Calculated properties

CaLa2Cu2O6 (space group I4/mmm, tetragonal) | DFT-r2SCAN | net magnetic moment 0.00 μB/formula unit
Os4AlGaO8 (space group F-43m, cubic) | LDA+U (remark: another spin order may be lower) | total magnetic moment 2.07 μB/formula unit
Rb2AgAuI6 (space group P21, monoclinic) | r2SCAN+rVV10 | magnetic moment 0.00 μB/formula unit
Na4Sc3PaSe8 (space group R-3m, rhombohedral) | DFT-r2SCAN | net moment 0.00 μB/formula unit